Computed values

When holes in Ca3N2 (C2/m) is calculated with r²SCAN with spin–orbit coupling, the thermoelectric power at 900 K and a carrier density of 1e+18 cm⁻³ is 760 uV/K, the thermoelectric power at 900 K and a carrier density of 1e+19 cm⁻³ is 561 uV/K and the thermoelectric power at 900 K and a carrier density of 1e+20 cm⁻³ is 364 uV/K.

When valence-band holes in CuBiSrOSe2 (P21/m, No. 11) is calculated with HSE06 with spin–orbit coupling, the thermoelectric power at 900 K and a carrier density of 1e+18 cm⁻³ is 738 uV/K, the thermoelectric power at 900 K and a carrier density of 1e+19 cm⁻³ is 556 uV/K, the thermoelectric power at 900 K and a carrier density of 1e+20 cm⁻³ is 358 uV/K and the thermoelectric power at 900 K and a carrier density of 1e+21 cm⁻³ is 163 uV/K.

We ran r²SCAN with spin–orbit coupling on valence-band holes in elpasolite YLiCs2Cl6 (Fm-3m, No. 225) and found that its thermoelectric power at 900 K and a carrier density of 1e+18 cm⁻³ is 830 uV/K, its thermoelectric power at 900 K and a carrier density of 1e+19 cm⁻³ is 631 uV/K, its thermoelectric power at 900 K and a carrier density of 1e+20 cm⁻³ is 433 uV/K and its thermoelectric power at 900 K and a carrier density of 1e+21 cm⁻³ is 235 uV/K.

We ran r²SCAN with spin–orbit coupling on valence-band holes in Zn8TeSe7 (F-43m, No. 216) and found that its thermoelectric power at 900 K and a carrier density of 1e+18 cm⁻³ is 649 uV/K, its thermoelectric power at 900 K and a carrier density of 1e+19 cm⁻³ is 451 uV/K, its thermoelectric power at 900 K and a carrier density of 1e+20 cm⁻³ is 259 uV/K and its thermoelectric power at 900 K and a carrier density of 1e+21 cm⁻³ is 102 uV/K.

We ran HSE06 hybrid DFT on free carriers (electrons) in Ga7Te10 (R32, No. 155) and found that its thermoelectric power at 900 K and a carrier density of 1e+18 cm⁻³ is -724 uV/K, its thermoelectric power at 900 K and a carrier density of 1e+19 cm⁻³ is -527 uV/K, its thermoelectric power at 900 K and a carrier density of 1e+20 cm⁻³ is -329 uV/K and its thermoelectric power at 900 K and a carrier density of 1e+21 cm⁻³ is -130 uV/K.

When free carriers (electrons) in InYTeO6 (P-31c, No. 163) is calculated with r²SCAN with spin–orbit coupling, the thermoelectric power at 900 K and a carrier density of 1e+18 cm⁻³ is -527 uV/K, the thermoelectric power at 900 K and a carrier density of 1e+19 cm⁻³ is -331 uV/K and the thermoelectric power at 900 K and a carrier density of 1e+20 cm⁻³ is -152 uV/K.

We ran r²SCAN with spin–orbit coupling on valence-band holes in MgCuYTe3 (P21/m, No. 11) (remark: The undoped crystal's own electrons and holes change the coefficient by 10 μV/K or more up to 10¹⁸ per cm³ at 600 K and up to 10¹⁹ at 900 K, and the second set's often at heavier doping and lower temperature too. Those values hang on the gap, and on giving electrons and holes the same relaxation time. r2SCAN usually makes a gap too narrow. HSE06 gives these bands a gap of 0.88 eV) and found that its thermoelectric power at 900 K and a carrier density of 1e+18 cm⁻³ is 64 uV/K, its thermoelectric power at 900 K and a carrier density of 1e+19 cm⁻³ is 331 uV/K, its thermoelectric power at 900 K and a carrier density of 1e+20 cm⁻³ is 200 uV/K and its thermoelectric power at 900 K and a carrier density of 1e+21 cm⁻³ is 47 uV/K.

We ran r²SCAN with spin–orbit coupling on free carriers (electrons) in BiSeI (Pnma, No. 62) (remark: The undoped crystal's own electrons and holes change the coefficient by 10 μV/K or more up to 10¹⁸ per cm³ at 900 K, and the second set's often at heavier doping and lower temperature too. Those values hang on the gap, and on giving electrons and holes the same relaxation time. r2SCAN usually makes a gap too narrow. HSE06 gives these bands a gap of 1.39 eV) and found that its thermoelectric power at 900 K and a carrier density of 1e+18 cm⁻³ is -559 uV/K, its thermoelectric power at 900 K and a carrier density of 1e+19 cm⁻³ is -462 uV/K, its thermoelectric power at 900 K and a carrier density of 1e+20 cm⁻³ is -265 uV/K and its thermoelectric power at 900 K and a carrier density of 1e+21 cm⁻³ is -73 uV/K.

When free carriers (electrons) in LaAgC2O6 (C2/c, No. 15) is calculated with HSE06 with spin–orbit coupling, the thermoelectric power at 900 K and a carrier density of 1e+18 cm⁻³ is -614 uV/K, the thermoelectric power at 900 K and a carrier density of 1e+19 cm⁻³ is -416 uV/K, the thermoelectric power at 900 K and a carrier density of 1e+20 cm⁻³ is -224 uV/K and the thermoelectric power at 900 K and a carrier density of 1e+21 cm⁻³ is -78 uV/K.

When valence-band holes in As8Te9 (R-3m, No. 166) is calculated with HSE06 with spin–orbit coupling, the thermoelectric power at 900 K and a carrier density of 1e+18 cm⁻³ is -40 uV/K and the thermoelectric power at 900 K and a carrier density of 1e+20 cm⁻³ is 46 uV/K.

We ran r²SCAN with spin–orbit coupling on holes in Ca3PbH2 (Cmcm) (remark: The undoped crystal's own electrons and holes change the coefficient by 10 μV/K or more up to 10¹⁸ per cm³ at 300 K, up to 10¹⁹ at 600 K and up to 10²⁰ at 900 K, and the second set's often at heavier doping and lower temperature too. Those values, of which some even have their sign reversed, hang on the gap, and on giving electrons and holes the same relaxation time. r2SCAN usually makes a gap too narrow. HSE06 gives these bands a gap of 0.26 eV) and found that its thermoelectric power at 900 K and a carrier density of 1e+18 cm⁻³ is -100 uV/K, its thermoelectric power at 900 K and a carrier density of 1e+19 cm⁻³ is -69 uV/K, its thermoelectric power at 900 K and a carrier density of 1e+20 cm⁻³ is 145 uV/K and its thermoelectric power at 900 K and a carrier density of 1e+21 cm⁻³ is 115 uV/K.

We ran HSE06 with spin–orbit coupling on free carriers (electrons) in Nb3NaO8 (Ibam, No. 72) and found that its thermoelectric power at 900 K and a carrier density of 1e+18 cm⁻³ is -717 uV/K, its thermoelectric power at 900 K and a carrier density of 1e+19 cm⁻³ is -519 uV/K, its thermoelectric power at 900 K and a carrier density of 1e+20 cm⁻³ is -321 uV/K and its thermoelectric power at 900 K and a carrier density of 1e+21 cm⁻³ is -131 uV/K.

When valence-band holes in K3SbS4 (Cmc21, No. 36) is calculated with r²SCAN with spin–orbit coupling, the thermoelectric power at 900 K and a carrier density of 1e+18 cm⁻³ is 780 uV/K, the thermoelectric power at 900 K and a carrier density of 1e+19 cm⁻³ is 582 uV/K, the thermoelectric power at 900 K and a carrier density of 1e+20 cm⁻³ is 384 uV/K and the thermoelectric power at 900 K and a carrier density of 1e+21 cm⁻³ is 190 uV/K.

When free carriers (electrons) in NbErO4 (C2/c, No. 15) is calculated with r²SCAN with spin–orbit coupling, the thermoelectric power at 900 K and a carrier density of 1e+18 cm⁻³ is -815 uV/K, the thermoelectric power at 900 K and a carrier density of 1e+19 cm⁻³ is -617 uV/K, the thermoelectric power at 900 K and a carrier density of 1e+20 cm⁻³ is -419 uV/K and the thermoelectric power at 900 K and a carrier density of 1e+21 cm⁻³ is -225 uV/K.

When valence-band holes in AlGaAsP (R3m, No. 160) is calculated with r²SCAN with spin–orbit coupling, the thermoelectric power at 900 K and a carrier density of 1e+18 cm⁻³ is 678 uV/K, the thermoelectric power at 900 K and a carrier density of 1e+19 cm⁻³ is 480 uV/K, the thermoelectric power at 900 K and a carrier density of 1e+20 cm⁻³ is 289 uV/K and the thermoelectric power at 900 K and a carrier density of 1e+21 cm⁻³ is 128 uV/K.

When valence-band holes in CrSr2N3 (P-1, No. 2) is calculated with r²SCAN with spin–orbit coupling (remark: The undoped crystal's own electrons and holes change the coefficient by 10 μV/K or more up to 10¹⁸ per cm³ at 600 K and up to 10¹⁹ at 900 K, and the second set's often at heavier doping and lower temperature too. Those values, of which some even have their sign reversed, hang on the gap, and on giving electrons and holes the same relaxation time. r2SCAN usually makes a gap too narrow. HSE06 gives these bands a gap of 1.94 eV), the thermoelectric power at 900 K and a carrier density of 1e+18 cm⁻³ is -337 uV/K, the thermoelectric power at 900 K and a carrier density of 1e+19 cm⁻³ is 204 uV/K, the thermoelectric power at 900 K and a carrier density of 1e+20 cm⁻³ is 380 uV/K and the thermoelectric power at 900 K and a carrier density of 1e+21 cm⁻³ is 182 uV/K.

We ran HSE06 with spin–orbit coupling on electrons in PbUO4 (Pbcm) and found that its thermoelectric power at 900 K and a carrier density of 1e+18 cm⁻³ is -803 uV/K, its thermoelectric power at 900 K and a carrier density of 1e+19 cm⁻³ is -605 uV/K, its thermoelectric power at 900 K and a carrier density of 1e+20 cm⁻³ is -406 uV/K and its thermoelectric power at 900 K and a carrier density of 1e+21 cm⁻³ is -209 uV/K.

We ran HSE06 with spin–orbit coupling on free carriers (electrons) in MoV2O8 (Cmm2, No. 35) and found that its thermoelectric power at 900 K and a carrier density of 1e+18 cm⁻³ is -717 uV/K, its thermoelectric power at 900 K and a carrier density of 1e+19 cm⁻³ is -519 uV/K, its thermoelectric power at 900 K and a carrier density of 1e+20 cm⁻³ is -323 uV/K and its thermoelectric power at 900 K and a carrier density of 1e+21 cm⁻³ is -139 uV/K.

We ran r²SCAN with spin–orbit coupling on valence-band holes in Sr3Ba3As4P2 (P-62m, No. 189) (remark: The undoped crystal's own electrons and holes change the coefficient by 10 μV/K or more up to 10¹⁸ per cm³ at 600 K and up to 10¹⁹ at 900 K, and the second set's often at heavier doping and lower temperature too. Those values, of which some even have their sign reversed, hang on the gap, and on giving electrons and holes the same relaxation time. r2SCAN usually makes a gap too narrow. HSE06 gives these bands a gap of 0.87 eV) and found that its thermoelectric power at 900 K and a carrier density of 1e+18 cm⁻³ is -223 uV/K, its thermoelectric power at 900 K and a carrier density of 1e+19 cm⁻³ is 201 uV/K, its thermoelectric power at 900 K and a carrier density of 1e+20 cm⁻³ is 262 uV/K and its thermoelectric power at 900 K and a carrier density of 1e+21 cm⁻³ is 108 uV/K.

When valence-band holes in SnRb4O4 (P-1, No. 2) is calculated with HSE06 with spin–orbit coupling (remark: The holes are so heavy that they may hop rather than move in bands, which the calculation assumes), the thermoelectric power at 900 K and a carrier density of 1e+18 cm⁻³ is 844 uV/K, the thermoelectric power at 900 K and a carrier density of 1e+19 cm⁻³ is 646 uV/K, the thermoelectric power at 900 K and a carrier density of 1e+20 cm⁻³ is 447 uV/K and the thermoelectric power at 900 K and a carrier density of 1e+21 cm⁻³ is 251 uV/K.

When holes in 19H-SiC (P3m1) is calculated with HSE06 with spin–orbit coupling, the thermoelectric power at 900 K and a carrier density of 1e+18 cm⁻³ is 746 uV/K, the thermoelectric power at 900 K and a carrier density of 1e+19 cm⁻³ is 548 uV/K, the thermoelectric power at 900 K and a carrier density of 1e+20 cm⁻³ is 350 uV/K and the thermoelectric power at 900 K and a carrier density of 1e+21 cm⁻³ is 160 uV/K.

We ran HSE06 with spin–orbit coupling on valence-band holes in CrSr2O5 (C2/m, No. 12) and found that its thermoelectric power at 900 K and a carrier density of 1e+18 cm⁻³ is 766 uV/K, its thermoelectric power at 900 K and a carrier density of 1e+19 cm⁻³ is 567 uV/K, its thermoelectric power at 900 K and a carrier density of 1e+20 cm⁻³ is 368 uV/K and its thermoelectric power at 900 K and a carrier density of 1e+21 cm⁻³ is 163 uV/K.

When holes in CeHf7O16 (P-1) is calculated with r²SCAN with spin–orbit coupling, the thermoelectric power at 900 K and a carrier density of 1e+18 cm⁻³ is 750 uV/K, the thermoelectric power at 900 K and a carrier density of 1e+19 cm⁻³ is 552 uV/K, the thermoelectric power at 900 K and a carrier density of 1e+20 cm⁻³ is 353 uV/K and the thermoelectric power at 900 K and a carrier density of 1e+21 cm⁻³ is 152 uV/K.

When free carriers (electrons) in CdMgS2 (P-4m2, No. 115) is calculated with HSE06 with spin–orbit coupling, the thermoelectric power at 900 K and a carrier density of 1e+18 cm⁻³ is -451 uV/K, the thermoelectric power at 900 K and a carrier density of 1e+19 cm⁻³ is -258 uV/K and the thermoelectric power at 900 K and a carrier density of 1e+20 cm⁻³ is -98 uV/K.